Computed values

[r²SCAN+rVV10] USe2O7 (P-1, No. 2): ΔE_f = -1.8 eV per atom
[r²SCAN with HSE06 band edges] AlCuTeSe (Cc, No. 9), Al vacancy defect (Vac_Al), Δμ at the growth limit of lowest defect ΔH_f (remark: further charges may be stable): midgap formation energy = 1.03 eV
[r²SCAN+rVV10 with dielectric-dependent hybrid r²SCAN band edges] I-42d CuGaSe2(110) on F-43m SiGe(110) (remark: not checked against measurements): valence band offset (CuGaSe2 relative to SiGe) = -0.64 eV
[r2SCAN meta-GGA] Fe3Ta2Zr (P4/mmm, No. 123): ρ_calc = 11.48 g/cm^3, mean nearest-neighbour distance = 2.651 Å, lattice constant a = 3.086 Å, unit-cell parameter c = 9.427 Å, Zr-site bond length averaged over the 8 nearest neighbours = 2.794 Å
[r2SCAN meta-GGA] GaNbPd2 (P4/mmm, No. 123) (remark: metallic, and in good metals electrons carry most of the heat): K/μ = 2.80, longitudinal sound velocity = 5.21 km s⁻¹, transverse elastic wave velocity v_t = 2.56 km s⁻¹, Debye-averaged speed of sound = 2.88 km s⁻¹, Debye temperature (Θ_D) = 346 K, κ_min = 0.94 W/(m·K)
[r2SCAN meta-GGA] α-YDS: electron effective mass at 8° from the c axis = 0.65 mₑ, electron mass 31° off the a-axis = 0.73 mₑ, m_e* at 29° from the (010) plane normal = 0.78 mₑ
[HSE06 hybrid DFT] CH6CaN2O10Re2 (P-1): theoretical band gap energy E_g of the free-standing monolayer = 5.31 eV
[r2SCAN meta-GGA] V3BiO9 (C2221, No. 20), (010)-oriented surface, outermost layer 2 O, subsurface 2 V, from the bulk band edges: valence band maximum below the vacuum level = 9.1 eV
[r²SCAN+rVV10] BiZnCa2Sb (Cmc21, No. 36): conduction-band effective mass along a = 0.14 mₑ, electron effective mass along the c axis = 0.81 mₑ, b-axis electron effective mass = 1.1 mₑ
[r²SCAN+rVV10] cubic TiC (100)/cubic ZnTe (100) interface: shortest distance across the interface = 2.03 Å, dipole potential step across the interface = -0.427 eV
[HSE06 hybrid DFT] Hg2As3Br (C2/c, No. 15), interstitial H (H_i) (remark: further charges may be stable): (-1/+1) defect level above the top of the valence band = 1.39 eV, (-1/+1) defect level below the bottom of the conduction band = 0.07 eV
[r2SCAN meta-GGA] Ga5CuRh6 (Cmmm, No. 65) (remark: metallic, and in good metals electrons carry most of the heat): K/μ = 2.41, longitudinal sound velocity = 5.58 km s⁻¹, transverse elastic wave velocity v_t = 2.88 km s⁻¹, Debye-averaged speed of sound = 3.23 km s⁻¹, Debye temperature (Θ_D) = 405 K, κ_min = 1.1 W/(m·K)
[PET-MAD-S 1.6 (machine-learned potential)] CGe2Pb4Si (I-42m, No. 121): elastic modulus C44 = 29.60 GPa, maximum phonon frequency at Γ (simulation cell) = 449.3 cm-1, ΔE_mix vs. I-42m CGe2Si5 and I-42m CGe2Pb5 = 166.4 meV/atom, Poisson's ratio from the Hill-averaged bulk and shear moduli = 0.303, longitudinal sound velocity v_l (polycrystalline) = 3.319 km s⁻¹, transverse sound velocity v_t of the polycrystalline aggregate = 1.766 km s⁻¹
[r2SCAN meta-GGA] AlRuHf (Cmcm, No. 63): interband part of Im ε(ω) at a photon energy of 3 eV = 15, interband part of Im ε(ω) at a photon energy of 5 eV = 9.2
[r2SCAN meta-GGA] carborundum (SiC) (P3m1, No. 156): shear modulus G = 202 GPa, modulus of elasticity in tension = 468 GPa, Poisson's ratio σ = 0.16, ρ_calc = 3.22 g/cm^3, modulus of hydrostatic compression = 228 GPa, universal elastic anisotropy (A_U) = 0.26; vs expt.: SiC (hexagonal, P63mc): Young's modulus 480 GPa (293 K); SiC (moissanite, P63mc): density 3.22 g/cm³ (single crystal); SiC (phase not stated): shear modulus 187 GPa (ceramic), Poisson's ratio 0.17 (ceramic grade SiC-1); SiC (β (cubic), F-43m): bulk modulus 224 GPa
[r²SCAN+rVV10] Sr2P2Se6 (P21/c, No. 14), evaluated at temperature T = 300 K: phononic part of the thermal conductivity = 1.3 W/(m·K), κ_lat without phonon-isotope scattering = 1.3 W/(m·K), phonon thermal conductivity κ_ph in grains of size 100 nm = 0.99 W/(m·K), lattice component of thermal diffusivity = 0.94 mm²/s, volumetric heat capacity at constant volume = 1.42 MJ/(m³ K), heat-capacity-weighted anharmonic phonon linewidth as a percentage of frequency = 1.8
[HSE06 hybrid DFT] BiYSe3 (P21/m, No. 11), Sn substitutional on Bi (Sn_Bi): (0/+1) defect level above the top of the valence band = 0.83 eV, (0/+1) defect level below the bottom of the conduction band = 1.09 eV, (-1/0) defect level above the top of the valence band = 0.85 eV, (-1/0) defect level below the bottom of the conduction band = 1.07 eV
[HSE06 hybrid DFT] SnAg3Pt4 (I4/mmm, No. 139) (remark: doubtful: the k-mesh, or the interpolation on it, may be too coarse): D(E) averaged from about 0.2 eV below to about 0.2 eV above E_F = 0.308 states/eV per atom
[sX-LDA] CN2OSe2 (P212121, No. 19), under an applied pressure of 1 GPa: theoretical minimum direct energy gap = 1.857 eV
[r²SCAN+rVV10] monolayer WS2 on MoSi2(110): rigid work of separation = 0.593 J/m^2, out-of-plane spacing between the 2D layer and the electrode = 2.85 Å, contact work function = 4.19 eV, VL shift on addition of the two-dimensional layer = 0.0868 eV
[r2SCAN meta-GGA] Co3GeSe5 (P2/m, No. 10): 3d-projected local density of states at the Fermi level per eV per cobalt atom = 0.40, 4s-projected local density of states at the Fermi level per eV per germanium atom = 0.031, 4p-projected local density of states at the Fermi level per eV per germanium atom = 0.10, 4p-projected local density of states at the Fermi level per eV per selenium atom = 0.16
[DD-RSH-CAM] Bi2GeO5 (Cmc21, No. 36), Sb substitutional on Ge (Sb_Ge): (-1/+1) defect level above the top of the valence band = 2.86 eV, (-1/+1) defect level below the bottom of the conduction band = 2.02 eV
[r2SCAN meta-GGA] LaTaN3 (P21/c): hydrogenic acceptor level depth E_A − E_V = 6.0 meV, effective Bohr radius of a hydrogenic acceptor = 24.0 Å, static relative permittivity ε_r screening a point charge = 50.6
[r²SCAN+rVV10] P2/c ScTaO4(010) on P63mc GaN(10-10): work of separation W_sep = 2.04 J/m^2, shortest distance across the interface = 1.95 Å, dipole potential step across the interface = -0.762 eV